With LDA, we obtain for Cr3Fe2Ir4 (Immm) (remark: not the ground state; doubtful) a total magnetic moment per formula unit of 4.57 μB.
With HSE, we obtain for VRhAs (Pnma) (remark: other calculations of this phase find no net moment) a magnetic moment of 1.89 μB/formula unit.
With GGA-PBEsol, we obtain for SrLa3Ni2N4 (Amm2) a magnetic moment of 0.00 μB/formula unit.
With r2SCAN+rVV10, we obtain for RbPaO3 (Fd-3m) a total magnetic moment of 0.00 μB/formula unit.
Calculations on TiW23Rh48 (Pm) with r²SCAN yield a total spin moment per formula unit of 0.00 μB.
With GGA-PBEsol, we obtain for Mn8Ge (I4/mmm) a magnetic moment of 0.00 μB/formula unit.
With r²SCAN, we obtain for Sr5Hg3 (I4/mcm) a magnetic moment per formula unit of 0.00 μB.
Calculations on Y16Al15RhO48 (P-1) with r2SCAN0 yield a total spin moment of 0.00 μB/formula unit.
With r²SCAN, we obtain for Ag2AuTl2In4 (I4/mmm) a net moment per formula unit of 0.00 μB.
With HSE, we obtain for RbMnSe2 (I-4m2) a magnetic moment of 4.0 μB per formula unit.
Calculations on LiPd3 (Pm-3m) with r²SCAN yield a net magnetic moment of 0.00 μB per formula unit.
Calculations on HfCoP (Pnma) with r²SCAN yield a magnetic moment of 0.00 μB per formula unit.
Calculations on GeCrTe3 (R-3) with r²SCAN yield a total spin moment of 3.0 μB/formula unit.
With r²SCAN, we obtain for Li2TeO4 (P4122) a total spin moment of 0.00 μB/formula unit.
Calculations on CaSc2SnO6 (P-1) with GGA-PBE yield a total magnetic moment of 0.00 μB per formula unit.
Calculations on Zn3HfPN5 (Cm) with r2SCAN+rVV10 yield a total magnetic moment of 0.00 μB per formula unit.
With r²SCAN, we obtain for CaCr4C4 (I4/m) a magnetic moment of 3.0 μB per formula unit.
Calculations on PaCoSi3 (I4mm) with r²SCAN yield a magnetic moment per formula unit of 0.22 μB.
With PBE+D3, we obtain for C15 LaRh2 (Fd-3m) a total magnetic moment of 0.00 μB per formula unit.
With r²SCAN, we obtain for Mg2SiO4 (I-42d) a magnetic moment of 0.00 μB per formula unit.
With r2SCAN+rVV10, we obtain for Mg3Ga2Sb2TeSe2 (Imm2) a total spin moment of 0.00 μB/formula unit.
Calculations on LaAlN2 (Pna21) with r²SCAN yield a net magnetic moment of 0.00 μB/formula unit.
Calculations on FeCoSi (P63/mmc) with PBEsol+SOC yield a net moment of 2.14 μB/formula unit.
Calculations on SiO2 (I-42d) with r²SCAN yield a total magnetic moment of 0.00 μB/formula unit.
With r2SCAN+rVV10, we obtain for BiHgO2Cl (C2/c) a total spin moment per formula unit of 0.00 μB.
Calculations on Ru2FeBi (Fm-3m) with GGA-PBE (remark: doubtful) yield a magnetic moment per formula unit of 4.46 μB.
With r²SCAN, we obtain for Hf2Zr2Hg2C3 (P-3m1) a magnetic moment per formula unit of 0.00 μB.
With r²SCAN, we obtain for AuFeHf2F11 (C2/m) (remark: another spin order may be lower) a magnetic moment of 4.00 μB/formula unit.
Calculations on HgNiO2 (R-3m) with r2SCAN+U yield a total magnetic moment of 0.00 μB/formula unit.
Calculations on Zr5Pt2Pb (Cmcm) with r²SCAN yield a magnetic moment of 0.00 μB per formula unit.
Calculations on Li3Ca4OsN4 (Cmmm) with GGA-PBEsol yield a magnetic moment of 0.35 μB per formula unit.
Calculations on VFeTiO5 (Cm) with GGA-PBEsol yield a total spin moment of 0.00 μB per formula unit.